We ran r2SCAN on monoclinic MgAg2ZnGa2 (P21/m, monoclinic) and found that its abs. cross section per particle volume (small sphere in water, 400–700 nm) is 9.8 μm²/μm³ and its abs. cross section per particle volume (small sphere in water, 700–1350 nm) is 3.1 μm²/μm³. When Ba2Sr3Ge3Si4 (P-62m) is calculated with r2SCAN, the abs. cross section per particle volume (small sphere in water, 400–700 nm) is 10 μm²/μm³ and the abs. cross section per particle volume (small sphere in water, 700–1350 nm) is 5.8 μm²/μm³. We ran r2SCAN on orthorhombic Ta2Au (Fmmm, orthorhombic) and found that its abs. cross section per particle volume (small sphere in water, 400–700 nm) is 14 μm²/μm³ and its abs. cross section per particle volume (small sphere in water, 700–1350 nm) is 4.1 μm²/μm³. When tetragonal LaNi9Ge4 (I4/mcm, tetragonal) is calculated with r2SCAN, the abs. cross section per particle volume (small sphere in water, 400–700 nm) is 19 μm²/μm³ and the abs. cross section per particle volume (small sphere in water, 700–1350 nm) is 6.7 μm²/μm³. We ran r2SCAN on orthorhombic La2Rh2Ag (Immm, orthorhombic) and found that its abs. cross section per particle volume (small sphere in water, 400–700 nm) is 13 μm²/μm³ and its abs. cross section per particle volume (small sphere in water, 700–1350 nm) is 5.3 μm²/μm³. When monoclinic Sc2RuGeSi (C2/m, monoclinic) is calculated with r2SCAN, the abs. cross section per particle volume (small sphere in water, 400–700 nm) is 13 μm²/μm³ and the abs. cross section per particle volume (small sphere in water, 700–1350 nm) is 5.4 μm²/μm³. We ran r2SCAN on monoclinic Y4Ru2In5 (P2/m, monoclinic) and found that its abs. cross section per particle volume (small sphere in water, 400–700 nm) is 21 μm²/μm³ and its abs. cross section per particle volume (small sphere in water, 700–1350 nm) is 4.6 μm²/μm³. We ran r2SCAN+rVV10 on orthorhombic SbSe2 (Cmcm, orthorhombic) and found that its abs. cross section per particle volume (small sphere in water, 400–700 nm) is 7.4 μm²/μm³ and its abs. cross section per particle volume (small sphere in water, 700–1350 nm) is 2.7 μm²/μm³. We ran r2SCAN on cubic MoMnSb (F-43m, cubic) and found that its abs. cross section per particle volume (small sphere in water, 400–700 nm) is 11 μm²/μm³ and its abs. cross section per particle volume (small sphere in water, 700–1350 nm) is 3.7 μm²/μm³. We ran r2SCAN on Ca2AgAu4Al3 (P-4m2) and found that its abs. cross section per particle volume (small sphere in water, 400–700 nm) is 28 μm²/μm³ and its abs. cross section per particle volume (small sphere in water, 700–1350 nm) is 3.3 μm²/μm³. When hexagonal Zr5Pb3Te (P63/mcm, hexagonal) is calculated with r2SCAN, the abs. cross section per particle volume (small sphere in water, 400–700 nm) is 12 μm²/μm³ and the abs. cross section per particle volume (small sphere in water, 700–1350 nm) is 5.4 μm²/μm³. When tetragonal MgNbNi2 (P4/mmm, tetragonal) is calculated with r2SCAN, the abs. cross section per particle volume (small sphere in water, 400–700 nm) is 16 μm²/μm³ and the abs. cross section per particle volume (small sphere in water, 700–1350 nm) is 4.4 μm²/μm³.